Calculated properties

With r2SCAN, we obtain for Y2RuO6 [P2_1/c] (at T = 300 K) a lattice thermal conductivity of 3.2 W/mK, a κ_lat without phonon-isotope scattering of 3.2 W/mK, a lattice contribution to the thermal conductivity with 100 nm grains of 2.3 W/mK, a lattice thermal diffusivity of 1.3 mm²/s, a ρc_v of 2.52 MJ/(m³ K) and a heat-capacity-weighted anharmonic linewidth-to-frequency ratio in percent of 3.2.

Calculations on Li3VO4 [Pmn21] (at 300 K) with r2SCAN yield a lattice thermal conductivity of 16 W/mK, a κ_lat without phonon-isotope scattering of 16 W/mK, a lattice contribution to the thermal conductivity with 100 nm grains of 11 W/mK, a lattice thermal diffusivity of 5.8 mm²/s, a ρc_v of 2.79 MJ/(m³ K) and a heat-capacity-weighted anharmonic linewidth-to-frequency ratio in percent of 1.2.

With r2SCAN+U, we obtain for Sr6ScCr(BO3)6 [R-3] (at T = 300 K) a lattice thermal conductivity of 2.7 W/mK, a κ_lat without phonon-isotope scattering of 2.7 W/mK, a lattice contribution to the thermal conductivity with 100 nm grains of 2.1 W/mK, a lattice thermal diffusivity of 1.2 mm²/s, a ρc_v of 2.34 MJ/(m³ K) and a heat-capacity-weighted anharmonic linewidth-to-frequency ratio in percent of 2.0.

With r2SCAN+rVV10, we obtain for RbSc5Te8 [C2/m] (at 300 K) a phonon thermal conductivity along the a axis of 0.77 W/mK, a phonon thermal conductivity along b of 1.7 W/mK and a κ_L,c of 0.65 W/mK.

Calculations on AlVO3 [P21/m] (at 300 K) with r2SCAN+U yield a lattice thermal conductivity of 26 W/mK, a κ_lat without phonon-isotope scattering of 26 W/mK, a lattice contribution to the thermal conductivity with 100 nm grains of 14 W/mK, a lattice thermal diffusivity of 9.8 mm²/s, a ρc_v of 2.61 MJ/(m³ K) and a heat-capacity-weighted anharmonic linewidth-to-frequency ratio in percent of 1.1.

Calculations on La6WO12 [R-3] (at T = 300 K) with r2SCAN yield a phonon thermal conductivity along the a axis of 3.2 W/mK, a phonon thermal conductivity along b of 3.2 W/mK and a κ_L,c of 4.0 W/mK.

Calculations on Mn2(AsO4)(OH) [Pnnm] (at 300 K) with r2SCAN+U yield a phonon thermal conductivity along the a axis of 2.0 W/mK and a phonon thermal conductivity along b of 3.0 W/mK.

Calculations on Lu3(SeO3)4F [P6_3] (at T = 300 K) with r2SCAN yield a phonon thermal conductivity along the a axis of 0.91 W/mK, a phonon thermal conductivity along b of 0.91 W/mK and a κ_L,c of 1.8 W/mK.